DFT results

We ran RPA, on RPBE's structures on the (0001) surface of Hf3Au2B4 (P-3m1) (sites: 1) and found that its hydrogen adsorption energy in the random phase approximation is 0.25 eV.
We ran r2SCAN+rVV10 on orthorhombic BiInSe (Pnma) and found that its ρ is 7.27 g/cm^3, its formation energy ΔE_cp relative to the most competing phases is -17 meV per atom and its cohesion energy is 3.08 eV per atom.